Calculated properties

Cu19Ge16 (P1) by r2SCAN meta-GGA → Fermi-level DOS projected onto Cu 3d orbitals (per eV per Cu atom) 0.13, Fermi-level DOS projected onto Ge 4s orbitals (per eV per Ge atom) 0.10, Fermi-level DOS projected onto Ge 4p orbitals (per eV per Ge atom) 0.45
tetragonal Rh4PtZn5 (P4/mmm) by r2SCAN meta-GGA → Fermi-level DOS projected onto Rh 4d orbitals (per eV per Rh atom) 0.62, Fermi-level DOS projected onto Pt 5d orbitals (per eV per Pt atom) 0.17, Fermi-level DOS projected onto Zn 3d orbitals (per eV per Zn atom) 0.018
Ag3Bi2SnSe6 (C2/m) by r2SCAN meta-GGA → Fermi-level DOS projected onto Ag 4d orbitals (per eV per Ag atom) 0.063, Fermi-level DOS projected onto Bi 6s orbitals (per eV per Bi atom) 0.024, Fermi-level DOS projected onto Bi 6p orbitals (per eV per Bi atom) 0.050, Fermi-level DOS projected onto Sn 5s orbitals (per eV per Sn atom) 0.40, Fermi-level DOS projected onto Sn 5p orbitals (per eV per Sn atom) 0.035, Fermi-level DOS projected onto Se 4p orbitals (per eV per Se atom) 0.23
monoclinic Na2Cr2PaS6 (C2/m) by r2SCAN meta-GGA → Fermi-level DOS projected onto Cr 3d orbitals (per eV per Cr atom) 0.82, Fermi-level DOS projected onto Pa 6d orbitals (per eV per Pa atom) 0.082, Fermi-level DOS projected onto Pa 5f orbitals (per eV per Pa atom) 1.55, Fermi-level DOS projected onto S 3p orbitals (per eV per S atom) 0.12